Simulation summary

| Formula | Symmetry | Functional | Result |
|---|---|---|---|
| HfTiGe2 | R-3m | PET-OMat-S (machine-learned potential) | unit cell volume (hexagonal axes) 225.5 Å³; number of formula units Z 3 |
| orthorhombic Al2ZrO5 | Cmcm, No. 63 | GGA-PBEsol | unit cell volume (Z = 4) 356.0 Å³ |
| hexagonal WPt3 | P6_3/mmc, No. 194 | HISS | unit cell volume (8 atoms) 119.7 Å³ |
| TlGeSbI6 | P312 | GGA-PBEsol | unit cell volume 371.9 Å³; number of atoms in the cell 9 |
| Cs2RbMnO4 | Imm2 | GGA-PBEsol | unit cell volume (Z = 2) 353.8 Å³ |
| monoclinic ordered La2GaSi0.5Ge2.5 | C2, No. 5 | r²SCAN | unit cell volume 563.8 Å³; number of atoms in the cell 24 |
| cotunnite-type lead dibromide | Pnma, No. 62 | OFR2 | unit cell volume 358.3 Å³; number of atoms in the cell 12 |
| cubic Cs3NaSe | Pm-3m, No. 221 | SOGGA | unit cell volume (5 atoms) 333.0 Å³ |
| monoclinic ordered PtPdGe0.5Si1.5 | Pm, No. 6 | GGA-PBE | unit cell volume 125.0 Å³; number of atoms in the cell 8; volume per atom 15.62 Å³ |
| α-antimony(III,V) oxide | - | vdW-DF2 | unit cell volume (24 atoms) 345.4 Å³; volume per atom 14.39 Å³ |
| cubic perovskite caesium calcium chloride | Pm-3m, No. 221 | vdW-DF2 | unit cell volume 164.5 Å³; number of formula units Z 1 |
| tetragonal lanthanum oxide fluoride | P4/nmm, No. 129 | r²SCAN | unit cell volume 95.54 Å³; number of formula units Z 2 |